| Crystal | Symmetry | System | Functional | Result |
|---|---|---|---|---|
| Ag4Cu3Al | I4/mmm, #139 | on the lattice of Pt4Cu3Al | DFT-PBEsol | bulk modulus 190 GPa |
| KCdICl2 | Cmcm, #63 | - | r²SCAN+rVV10 | E_hull 54 meV/atom; E_coh 2.79 eV per atom; density 3.80 g cm⁻³; heat of formation with spin-orbit effects included -1.523 eV per atom |